Computed values

La₅Y₂Sc in #55
functional: r²SCAN
total spin moment: 0.00 μB per formula unit

PtCuAl3 in P3m1
functional: GGA-PBE
magnetic moment: 0.00 μB/formula unit

EuMgBi₂ in #139
functional: r²SCAN
remark: another spin order may be lower
magnetic moment: 6.94 μB/formula unit

MgB₂C₂ in #140
functional: r²SCAN
total magnetic moment per formula unit: 0.00 μB